{"formula": "Ta4V2N3", "sg": "C2/m", "xc": "PBEsol", "unit cell volume (Z = 2) [Å³]": 219.1}
{"formula": "Fe2Ti2O7", "sg": "Cm, no. 8", "xc": "r2SCAN+U", "cell volume (Z = 4) [Å³]": 503.4}
{"formula": "K2NiCr9S16", "sg": "P-1", "xc": "r²SCAN", "unit cell volume [Å³]": 516.6, "number of atoms in the cell": 28, "volume per atom [Å³]": 18.45}
{"formula": "LuCu3S4", "sg": "R3m, no. 160", "xc": "r²SCAN", "unit-cell volume (hexagonal axes, Z = 3) [Å³]": 432.7}
{"formula": "β-Bi2Pd", "xc": "LDA", "conventional cell volume (6 atoms) [Å³]": 140.9}
{"formula": "HfVS4", "sg": "P-4m2", "xc": "PBEsol", "conventional cell volume (6 atoms) [Å³]": 107.4}
{"formula": "marcasite-type OsAs2", "xc": "B3LYP", "unit cell volume [Å³]": 106.0, "number of atoms in the cell": 6}
{"formula": "RbNiCl3", "sg": "Pm-3m, no. 221", "xc": "r²SCAN", "unit cell volume (Z = 1) [Å³]": 113.7}
{"formula": "BeGa2O4", "sg": "Pnma, no. 62", "xc": "r²SCAN", "unit cell volume (Z = 4) [Å³]": 252.3}
{"formula": "CoSb2", "sg": "I4/mcm, no. 140", "xc": "r2SCAN+rVV10", "cell volume V (Z = 4) [Å³]": 226.7}
{"formula": "AgAu5Cd2", "sg": "I4/mmm, no. 139", "xc": "HSE06", "unit cell volume (16 atoms) [Å³]": 289.7, "volume per atom [Å³]": 18.10}
{"formula": "MgLa2HfO6", "sg": "R-3", "xc": "HSE06", "unit-cell volume (hexagonal axes, Z = 3) [Å³]": 388.6, "volume per atom [Å³]": 12.95}
{"formula": "LiCaGe2", "sg": "Pnma, no. 62", "xc": "r²SCAN", "volume of the conventional unit cell [Å³]": 335.2, "number of atoms in the cell": 16}
{"formula": "Ru3Al2Sn", "sg": "P-3m1, no. 164", "xc": "PBEsol", "conventional cell volume [Å³]": 85.29, "number of formula units Z": 1}
{"formula": "Ga2AlB2Sb5", "sg": "R3m, no. 160", "xc": "HSE06", "unit-cell volume (hexagonal axes) [Å³]": 731.9, "number of atoms in the cell": 30, "volume per atom [Å³]": 24.40}
{"formula": "MnF6", "sg": "R-3, no. 148", "xc": "rVV10", "volume of the conventional unit cell (hexagonal axes) [Å³]": 251.1, "number of atoms in the cell": 21}
{"formula": "ZrTaAg", "sg": "P4/nmm, no. 129", "xc": "EAM (force field)", "cell volume (Z = 2) [Å³]": 117.2}
{"formula": "Sn2Te3", "sg": "R-3m", "xc": "r2SCAN+rVV10", "unit-cell volume (hexagonal axes) [Å³]": 477.1, "number of formula units Z": 3, "volume per atom [Å³]": 31.81}
{"formula": "Lu2PS", "sg": "P4/mmm", "xc": "r²SCAN", "volume of the conventional unit cell [Å³]": 80.44, "number of formula units Z": 1}
{"formula": "Cd2Zn3S4Se", "sg": "I-4m2, no. 119", "xc": "PBEsol", "unit cell volume [Å³]": 439.6, "number of atoms in the cell": 20}
{"formula": "Bi2IrO7", "sg": "P2_1/c, no. 14", "xc": "r2SCAN+rVV10", "unit cell volume (80 atoms) [Å³]": 1062}
{"formula": "bartelkeite (PbFeGe3O7(OH)2·H2O)", "xc": "r2SCAN+U", "unit cell volume [Å³]": 403.2, "number of atoms in the cell": 38}
{"formula": "monoclinic GeP", "xc": "vdW-DF2", "unit cell volume [Å³]": 590.6, "number of formula units Z": 12, "volume per atom [Å³]": 24.61}
{"formula": "SnP", "sg": "P-3m1", "xc": "LDA", "unit-cell volume (4 atoms) [Å³]": 93.80}
{"formula": "NiCu3Al2", "sg": "Cmmm, no. 65", "xc": "r2SCAN+rVV10", "cell volume V [Å³]": 143.8, "number of formula units Z": 2, "volume per atom [Å³]": 11.99}
{"formula": "CsAmCl6", "sg": "R-3m, no. 166", "xc": "r2SCAN+rVV10", "unit cell volume (hexagonal axes, Z = 3) [Å³]": 750.2, "volume per atom [Å³]": 31.26}
{"formula": "MgLa2TiO6", "sg": "C2/m, no. 12", "xc": "CHGNet 0.3.0+D3(BJ) (machine-learned potential)", "unit cell volume (20 atoms) [Å³]": 242.3}
{"formula": "Na4Pt2S2TeSe", "sg": "Cm, no. 8", "xc": "r²SCAN", "cell volume [Å³]": 468.9, "number of formula units Z": 2}
{"formula": "PdCuZn", "sg": "Cmmm, no. 65", "xc": "r²SCAN", "cell volume [Å³]": 158.5, "number of formula units Z": 4}
{"formula": "KNbO3", "sg": "Amm2", "xc": "PBEsol", "volume of the conventional unit cell [Å³]": 128.3, "number of formula units Z": 2, "volume per atom [Å³]": 12.83}
{"formula": "Ir3RhAl12", "sg": "Imm2", "xc": "PET-MAD-S 1.6 (machine-learned potential)", "volume of the conventional unit cell [Å³]": 489.5, "number of formula units Z": 2}
{"formula": "PdF3", "sg": "P321, no. 150", "xc": "vdW-DF-cx", "remark": "doubtful: it relaxed to a cell whose proportions differ from the given one's by over 8%", "volume of the conventional unit cell [Å³]": 162.2, "number of atoms in the cell": 12, "volume per atom [Å³]": 13.51}